Simulation summary

[r2SCAN+rVV10] Sn2UNa2S6 (C2/m): 3p-projected electron count per S site in the occupied bands = 4.6, occupied S 3p band center relative to the valence band maximum = -2.62 eV